Computed values

| crystal | symmetry | method | remark | result |
|---|---|---|---|---|
| Li2Se | I4/mmm, tetragonal | r²SCAN | - | net moment 0.00 μB/formula unit |
| UCoGe | P6_3/mmc, hexagonal | PBEsol+SOC | - | net moment 1.34 μB/formula unit |
| Zr5Cr2H13 | I-4m2, tetragonal | r²SCAN | - | total spin moment per formula unit 0.00 μB |
| ZnMnS2 | R3m, rhombohedral | r²SCAN | not the ground state | magnetic moment 5.0 μB/formula unit |
| RbLu3Au2O6 | R-3m, rhombohedral | HSE | - | M_tot 0.00 μB per formula unit |
| RbGeTaS5 | P-1, triclinic | r2SCAN+rVV10 | - | total spin moment 0.00 μB per formula unit |
| FeGeSSe | Pmc2_1, orthorhombic | GGA-PBEsol | not the ground state | total spin moment 3.61 μB/formula unit |
| BaIr2O6 | R3, rhombohedral | r²SCAN | - | magnetic moment 0.00 μB per formula unit |